Simulation summary

crystal, space group, case, functional, result
MgAu5Ga, P4/mmm, -, DFT (r2SCAN), states at the Fermi level 0.30 per eV per atom
Zr₃AlN, Cmcm, +1% [010] uniaxial strain, PET-OMAD-S (machine-learned potential), volume 17.2 Å³ per atom
SiO2, P21/c, -, DFT (r2SCAN), electron Frohlich coupling 1.72; electron polaron binding 184 meV; electron polaron mass 0.75 m_e; hole Frohlich coupling 4.40; hole polaron binding 491 meV; hole polaron mass 10 m_e
TaMoSi, Fmmm, -, DFT (PBEsol), lowest optical phonon at the zone centre (negative if imaginary) 117.6 cm⁻¹; electron-phonon coupling constant λ 0.806; electrons' mean free path at 300 K 2.366 nm
Mo2NiB2, P4/mbm, -, DFT (r2SCAN), elastic constant (C11) 432 GPa; elastic constant (C12) 253 GPa; elastic constant (C13) 240 GPa; elastic constant (C33) 483 GPa; elastic constant (C44) 244 GPa; elastic constant (C66) 189 GPa
Ca₂Pd₆P, R3̄m, -, DFT (r2SCAN), permittivity at 633 nm (ε1) -0.25; permittivity at 633 nm (ε2) 12
Y2CoPdGe4, Amm2, -, DFT (r2SCAN), shear modulus 40.0 GPa; Young's modulus 107 GPa; Poisson ratio 0.34; density 7.12 g/cm³; hydrostatic bulk modulus 110 GPa; universal anisotropy index 0.21
Zr₅AsP₄, Immm, -, DFT (r2SCAN), plasma frequency 5.77 eV; rms Fermi velocity 7.17 ×10⁵ m/s; resistivity times mean free path 11.2 ×10⁻¹⁶ Ω m²; lowest plasma frequency 5.18 eV; highest plasma frequency 6.38 eV; resistivity times mean free path along best axis 9.39 ×10⁻¹⁶ Ω m²
CaCu3O4, Cmmm, -, DFT (r2SCAN), nearest neighbours (Cu–O) 1.92 Å; nearest neighbours (Ca–O) 2.50 Å
Y2CuZn7, P-4m2, -, DFT (r2SCAN), resistivity times mean free path along worst axis 13.3 ×10⁻¹⁶ Ω m²
β-mercury tetraborate, -, -, DFT (r2SCAN), electron Frohlich coupling 2.60; electron polaron binding 152 meV; electron polaron mass 1.2 m_e; hole Frohlich coupling 6.56; mean longitudinal polar phonon 57 meV
Co2Ir, P6/mmm, -, DFT (r2SCAN), nearest neighbours (Co–Co) 2.34 Å; nearest neighbours (Ir–Ir) 2.59 Å
CdBe₃S₃Te, R3m, -, DFT-LDA, calculated smallest direct gap 1.360 eV
Rb₃Pr₃P₄S₁₆, P1̄, "Sᵢ center, in the growth environment that most promotes this defect", r²SCAN+rVV10 with HSE06 band edges, formation energy with Fermi level in mid gap 0.85 eV
Ti₂GeO, R3̄m, -, DFT (PBEsol), volume 12.5 Å³ per atom
Cr₃TiTe₈, R3̄m, -, r²SCAN+rVV10, site moments (Cr) 2.94 μB; site moments (Ti) 0.04 μB
BaCd₂O₃, Pmmn, -, DFT (r2SCAN), mean Bader charge (Ba) 1.55 e; mean Bader charge (Cd) 1.18 e; mean Bader charge (O) -1.30 e
FrZn₂F₆, P3̄1m, -, DFT (r2SCAN), calculated band gap 0.00 eV
Ba₃ZnIn₃, C2/m, -, DFT (r2SCAN), states at the Fermi level per eV per atom of its element (Ba 5d) 0.52; states at the Fermi level per eV per atom of its element (Zn 3d) 0.006; states at the Fermi level per eV per atom of its element (In 5s) 0.022; states at the Fermi level per eV per atom of its element (In 5p) 0.55
CuCo(PO₄)₂, P2₁/m, -, r²SCAN+U, mean on site force constant (Cu) 388 N/m; mean on site force constant (Co) 251 N/m; mean on site force constant (P) 905 N/m; mean on site force constant (O) 344 N/m
SrPdGe, P2₁3, -, DFT (r2SCAN), mean Bader basin volume (Sr) 20.6 Å³; mean Bader basin volume (Pd) 27.3 Å³; mean Bader basin volume (Ge) 25.1 Å³
Ba₂NiCuSb₂, P6̄m2, -, r²SCAN+rVV10, spin polarisation of current -5 %
RaLuSi₄N₇, P6₃mc, -, DFT (r2SCAN), hole mass (in the ab plane) 9.5 m_e; hole mass (along c) 0.90 m_e
InGeMoO₆, P4₂nm, -, r²SCAN+U, bulk modulus 231 GPa